{"compound": "Nb₃V₃Al₂", "space_group": "I4mm", "method": "r2SCAN+rVV10", "unit cell volume (16 atoms) [Å³]": 249.1}
{"compound": "CoNiRhIr", "space_group": "R3m", "method": "r²SCAN", "unit cell volume (hexagonal axes) [Å³]": 151.3, "number of atoms in the cell": 12}
{"compound": "Pb2SeTe", "space_group": "R-3m", "method": "PBEsol", "unit cell volume (hexagonal axes) [Å³]": 369.9, "number of formula units Z": 3, "volume per atom [Å³]": 30.83}
{"compound": "CuMg₂GaS₄", "space_group": "Pmn2₁", "method": "r2SCAN+rVV10", "cell volume (Z = 2) [Å³]": 326.9}
{"compound": "BaOsFeO6", "space_group": "P312", "method": "r²SCAN", "cell volume V (9 atoms) [Å³]": 127.4}
{"compound": "Hf₃ZrO", "space_group": "Pm-3m", "method": "PBEsol", "volume of the unit cell (5 atoms) [Å³]": 88.86}
{"compound": "manganese aluminum", "space_group": "Pm-3m", "method": "SevenNet-l3i5 (machine-learned potential)", "volume of the unit cell (2 atoms) [Å³]": 25.61, "volume per atom [Å³]": 12.80}
{"compound": "Cd₄BeO₅", "space_group": "Pca2₁", "method": "r²SCAN", "volume of the conventional unit cell [Å³]": 948.8, "number of atoms in the cell": 80}
{"compound": "Ag₂ZnCl₄", "space_group": "Ama2", "method": "PBEsol", "cell volume [Å³]": 729.8, "number of atoms in the cell": 28}
{"compound": "Pb₃Zn₃Se₅Te", "space_group": "P3m1", "method": "PBEsol", "unit cell volume (Z = 1) [Å³]": 360.4, "volume per atom [Å³]": 30.04}
{"compound": "BaSrPb₂Sn₂", "space_group": "P2/m", "method": "r²SCAN", "cell volume (6 atoms) [Å³]": 213.5, "volume per atom [Å³]": 35.59}
{"compound": "NiHI", "space_group": "P6₃/mmc", "method": "PET-OMat-S (machine-learned potential)", "conventional cell volume [Å³]": 107.0, "number of formula units Z": 2, "volume per atom [Å³]": 17.84}
{"compound": "In₃Cu₅O₄", "space_group": "Cm", "method": "MACE-MPA-0 (machine-learned potential)", "volume of the conventional unit cell [Å³]": 393.2, "number of formula units Z": 2}
{"compound": "La2AgAl3Ge4", "space_group": "P-4m2", "method": "r²SCAN", "volume of the unit cell [Å³]": 212.0, "number of atoms in the cell": 10}
{"compound": "hafnium(III) nitride", "space_group": "P6₃/mmc", "method": "RPBE", "unit cell volume [Å³]": 49.81, "number of formula units Z": 2}
{"compound": "otavite (CdCO3)", "space_group": "R-3c", "method": "r²SCAN", "conventional cell volume (hexagonal axes, Z = 6) [Å³]": 345.0}
{"compound": "CdInGaTe2S2", "space_group": "P1", "method": "PET-MAD-S 1.6 (machine-learned potential)", "cell volume (7 atoms) [Å³]": 203.8}
{"compound": "Cs₂FeCrF₈", "space_group": "P-62m", "method": "r2SCAN+rVV10", "unit cell volume [Å³]": 606.6, "number of formula units Z": 3}
{"compound": "In4C6Te5", "space_group": "P3", "method": "r2SCAN+rVV10", "conventional cell volume (Z = 2) [Å³]": 735.9}
{"compound": "Y₁₁BeW₁₂O₄₈", "space_group": "P1", "method": "r2SCAN+U", "unit cell volume [Å³]": 918.7, "number of formula units Z": 1}
{"compound": "Ga2NAs", "space_group": "R3m", "method": "SCAN", "cell volume (hexagonal axes) [Å³]": 200.8, "number of atoms in the cell": 12}
{"compound": "GaAl₄As₃Sb₂", "space_group": "R3m", "method": "LDA", "volume of the unit cell (hexagonal axes, 30 atoms) [Å³]": 737.7, "volume per atom [Å³]": 24.59}
{"compound": "Hg₃Se₂Te", "space_group": "P31m", "method": "PBEsol", "cell volume (12 atoms) [Å³]": 370.2}
{"compound": "RuNiAu₅Al", "space_group": "Pmm2", "method": "PBEsol", "unit cell volume (Z = 1) [Å³]": 123.0}
{"compound": "germanium carbide", "space_group": "P-6m2", "method": "GFN1-xTB (tight binding)", "unit cell volume (8 atoms) [Å³]": 101.3, "volume per atom [Å³]": 12.66}
{"compound": "ilmenite-type TiSnO3", "space_group": "R-3", "method": "HSE06+D3", "unit cell volume (hexagonal axes) [Å³]": 438.0, "number of atoms in the cell": 30}
{"compound": "elemental iron", "space_group": "Fm-3m", "method": "PBEsol", "unit cell volume (4 atoms) [Å³]": 40.19, "volume per atom [Å³]": 10.05}
{"compound": "AlB₃N₄", "space_group": "P-4m2", "method": "r²SCAN", "cell volume (Z = 1) [Å³]": 55.29, "volume per atom [Å³]": 6.911}
{"compound": "NbAl", "space_group": "P4/nmm", "method": "SevenNet-l3i5 (machine-learned potential)", "volume of the unit cell (4 atoms) [Å³]": 68.62}
{"compound": "orthorhombic silver indium disulfide", "method": "r2SCAN+D4", "unit cell volume [Å³]": 389.5, "number of atoms in the cell": 16}
{"compound": "Cs₂OsO₄", "space_group": "Cmc2₁", "method": "r²SCAN", "unit-cell volume (Z = 4) [Å³]": 680.7}
{"compound": "TiCoAl₂", "space_group": "P4/mmm", "method": "LDA", "volume of the unit cell (4 atoms) [Å³]": 52.81}